DFT results

According to DFT (r2SCAN), a LiNb₁₃O₃₃(001) slab (C2/m) (top layer a half layer of LiO₂, then Nb) has an outward shift δz of outer O atoms with respect to mid-slab of 0.20 angstrom and an outward shift δz of outer Li atoms with respect to mid-slab of -0.10 angstrom.

At the r2SCAN+rVV10 level, a CdAs₂(100) slab (I4₁22) (top layer a half layer of Cd, then As) shows an outward shift δz of outer Cd atoms with respect to mid-slab of -0.56 angstrom.

According to DFT (r2SCAN), an YRuB₂(101) slab (Pnma) (top layer YRu, then Y) has an outward shift δz of outer Y atoms with respect to mid-slab of 0.00 angstrom and an outward shift δz of outer Ru atoms with respect to mid-slab of -0.29 angstrom.

According to DFT (r2SCAN), a MgGa₂GeN₄(101) slab (I4̄2m) (top layer a half layer of Mg, then N) has an outward shift δz of outer Mg atoms with respect to mid-slab of -0.31 angstrom.